{"formula": "Br6 K1 Tl2 U1", "sg": "R3", "xc": "r2SCAN+U", "electron density-of-states effective mass [mₑ]": 3.9, "conduction-band effective DOS at room temperature [cm^-3]": 1.9e+20, "gap to the next-higher conduction band in the same spin channel [eV]": 0.05, "opposite-spin CB edge relative to the overall CB minimum [eV]": 0.12, "m*_DOS,h [mₑ]": 19, "effective density of states for holes at room temperature [cm^-3]": 2e+21}
{"formula": "Ca3Ti2O7", "sg": "Cmc21", "case": "(100) surface, ending in O over Ca, from the bulk band edges", "xc": "r2SCAN", "surface ionization potential [eV]": 4.62}
{"formula": "Cu8 Gd1 Mg3 Sb1 Se12 Si4 Te3", "sg": "Pm", "xc": "r2SCAN", "remark": "the magnetic order is undecided", "maximum atomic magnetic moment μ_max [μB]": 6.99, "spontaneous magnetization [T]": 0.11}
{"formula": "Cd2 Gd1", "sg": "P6/mmm", "xc": "r2SCAN", "G [GPa]": 30.8, "modulus of elasticity in tension [GPa]": 78.5, "Poisson's ratio": 0.27, "D_calc [g cm⁻³]": 8.59, "modulus of hydrostatic compression [GPa]": 54.9, "universal anisotropy index (5G_V/GR + KV/KR − 6)": 0.72}
{"formula": "Au3 Sn3 Sr1", "sg": "Pmmn", "xc": "r2SCAN", "DOS at EF with SOC [per eV per atom]": 0.33}
{"formula": "Cs1 Se3 Tm1 Zn1", "sg": "Cmcm", "case": "temperature: 300 K", "xc": "r2SCAN+rVV10", "phonon thermal conductivity [W/m-K]": 1.7, "κL (isotopically pure) [W/m-K]": 1.7, "κph with boundary scattering for 100 nm grains [W/m-K]": 1.3, "lattice contribution to the thermal diffusivity [mm²/s]": 1.2, "volumetric heat capacity at constant volume [MJ/(m³ K)]": 1.38, "heat-capacity-weighted relative anharmonic linewidth (% of phonon frequency)": 1.7}
{"formula": "C13H15BrNO5Re", "sg": "P-1", "xc": "HSE06", "calculated smallest direct gap [eV]": 3.91, "calculated band gap with SOC [eV]": 3.72, "calculated direct band gap with SOC [eV]": 3.77}
{"formula": "Ce1 Cl1 F4 Li1", "sg": "C2/m", "xc": "r2SCAN", "electric field gradient (EFG) Vzz at chlorine nuclei [×10²¹ V/m²]": -4.21, "EFG asymmetry parameter η at the Cl site": 0.86, "abs(CQ) for Cl [MHz]": 8.32, "highest zero-field quadrupole resonance frequency of the Cl nuclei [MHz]": 4.64}
{"formula": "La1 O1 Y3", "sg": "P4/mmm", "xc": "r2SCAN", "DOS near EF (about ±0.4 eV) [states/eV per atom]": 1.103, "highest zone-center phonon frequency of the computed cell [cm-1]": 284.4}
{"formula": "ordered W0.75Mo0.25Si2", "sg": "Cmmm", "case": "under biaxial strain of +2.4% in the (010) plane", "xc": "PBEsol", "V/N [Å^3/atom]": 13.9}
{"formula": "Mn4 Nb1 P2", "sg": "P42/mnm", "xc": "r2SCAN", "C11 [GPa]": 255, "C12 [GPa]": 143, "C13 [GPa]": 73.7, "C33 [GPa]": 289, "C44 [GPa]": 91.8, "C66 [GPa]": 125}
{"formula": "Ca2NiSbO6", "sg": "P-1", "xc": "r2SCAN+U", "effective density of states for holes at room temperature [cm^-3]": 2.3e+19, "energy separation to the next valence band of the same spin [eV]": 0.14, "energy distance to the opposite-spin VBM [eV]": 0.38}
{"formula": "BaMgS2", "case": "(001) film, about 9 Å thick (on the ordered crystal's own axes), with Sr for the outermost Ba", "xc": "HSE06+BSE", "lowest direct exciton binding energy [eV]": 0.819, "lowest bright exciton energy [eV]": 2.671}
{"formula": "Au1 Bi2 O6 Ru1", "sg": "R3", "xc": "HSE06", "maximum local spin moment [μB]": 1.692}
{"formula": "Co1 Cr1 Ge1", "sg": "P63/mmc", "xc": "WC", "DOS near EF (about ±0.4 eV) [states/eV per atom]": 1.066, "near-EF spin polarization [%]": 26.89, "maximum local spin moment [μB]": 1.520}
{"formula": "Cd2 Na3 O6 Sb1", "sg": "C2/m", "case": "temperature: 300 K", "xc": "r2SCAN", "lattice thermal conductivity κL of an individual 100 nm crystallite along the a axis [W/m-K]": 3.4, "b-axis lattice thermal conductivity of a single 100 nm grain [W/m-K]": 3.3, "c-axis κph within one 100 nm crystallite [W/m-K]": 2.2}
{"formula": "Cu4 Pd5", "sg": "I4/mmm", "xc": "HSE12s", "V/N [Å^3/atom]": 13.8}
{"formula": "In0.1875Al0.8125As0.4375Sb0.5625/GaSb0.8125As0.1875 heterojunction, pseudomorphic on InAs(001)", "xc": "HSE06+SOC", "electron barrier from In0.1875Al0.8125As0.4375Sb0.5625 into GaSb0.8125As0.1875 [eV]": -0.508, "hole barrier from In0.1875Al0.8125As0.4375Sb0.5625 into GaSb0.8125As0.1875 [eV]": -0.500, "calculated band gap Eg of In0.1875Al0.8125As0.4375Sb0.5625 [eV]": 1.43, "calculated band gap Eg of GaSb0.8125As0.1875 [eV]": 0.422}
{"formula": "RbCuZrSe3", "sg": "P21/m", "xc": "r2SCAN+rVV10", "E_hull [meV atom⁻¹]": 12, "cohesive energy Ec [eV per atom]": 4.49, "D_calc [g cm⁻³]": 5.10}
{"formula": "Sc3RuZn2", "sg": "P4/mmm", "xc": "r2SCAN", "calculated bandgap energy [eV]": 0.00}
{"formula": "Ca1 Ga3 La2 Pt4", "sg": "P-4m2", "xc": "r2SCAN", "average Ca Bader charge [e]": 1.29, "average La Bader charge [e]": 1.65, "average Pt Bader charge [e]": -1.33, "average Ga Bader charge [e]": 0.25}
{"formula": "antiperovskite Mn3PtN", "sg": "Pm-3m", "xc": "r2SCAN", "N_3d(EF) of Mn in states/(eV·Mn atom)": 0.37, "N_5d(EF) of Pt in states/(eV·Pt atom)": 0.24, "N_2p(EF) of N in states/(eV·N atom)": 0.069}
{"formula": "orthorhombic LiB3O5(210)/SiO2(101) (P41212)", "xc": "r2SCAN+rVV10 with HSE06 band edges", "hole barrier from LiB3O5 into SiO2 [eV]": -0.12, "electron barrier from SiO2 into LiB3O5 [eV]": 0.75}
{"formula": "Cs4 Cu1 K1 O2 S1", "sg": "P4/mmm", "xc": "GW (G0W0 from r2SCAN)", "calculated Eg (direct) [eV]": 2.076}
{"formula": "Bi2 Cs1 Fe2", "sg": "I4/mmm", "xc": "PET-OMat-S (machine-learned potential)", "formation energy per atom [eV per atom]": 0.16}
{"formula": "Er1 Ho1 Se4 Tl2", "sg": "P2/m", "xc": "r2SCAN+rVV10", "energy offset between the first and second valence bands [eV]": 1.00}
{"formula": "β-Ga2O3", "case": "Co interstitial (Co_i)", "xc": "HSE06", "remark": "further charges may be stable", "zero-phonon transition energy for hole capture by the q = +1 defect [eV]": 2.94, "E_rel (h⁺ capture at q = +1) [eV]": 1.18, "photoluminescence peak energy for radiative recombination of a valence-band hole with the defect in charge state +1 [eV]": 1.77, "300 K emission peak width (FWHM) for capture of a VBM hole by the +1 charge state [eV]": 0.71}
{"formula": "O12 U1 Y6", "sg": "R-3", "case": "temperature: 600 K", "xc": "r2SCAN", "lattice thermal conductivity κL of an individual 100 nm crystallite along the a axis [W/m-K]": 2.1, "b-axis lattice thermal conductivity of a single 100 nm grain [W/m-K]": 2.1, "c-axis κph within one 100 nm crystallite [W/m-K]": 2.4}
{"formula": "Ag1 Ga1 Te4 Zn2", "sg": "I-42m", "case": "temperature: 300 K", "xc": "r2SCAN+rVV10", "phonon thermal conductivity [W/m-K]": 4.5, "κL (isotopically pure) [W/m-K]": 4.5, "κph with boundary scattering for 100 nm grains [W/m-K]": 2.2, "lattice contribution to the thermal diffusivity [mm²/s]": 3.3, "volumetric heat capacity at constant volume [MJ/(m³ K)]": 1.37, "heat-capacity-weighted relative anharmonic linewidth (% of phonon frequency)": 1.5}
{"formula": "Ga1 Si5", "sg": "Pm-3n", "xc": "r2SCAN", "D_calc [g cm⁻³]": 2.56, "energy above the convex hull of competing phases [meV atom⁻¹]": 185, "cohesive energy Ec [eV per atom]": 4.18, "electronic density of states at the Fermi level N(EF) [per eV per atom]": 0.35}
{"formula": "B1 F1 N2 Sr2", "sg": "Pnma", "case": "Li-for-Sr substitution (Li_Sr), on the 4c site with fractional coordinates (0.18, 0.25, 0.52)", "xc": "r2SCAN with HSE06 band edges", "remark": "further charges may be stable", "unpaired-spin count for q = 0": 1, "unpaired-spin count for q = -1": 0.00}
{"formula": "rhombohedral Pt3Te4(0001) on a tetragonal Ba3SiO5(112) substrate", "xc": "r2SCAN+rVV10 with HSE06 band edges", "remark": "this method failed a lab check: a barrier's change between two metals on one substrate", "φBn [eV]": 4.37, "φBp [eV]": 0.57}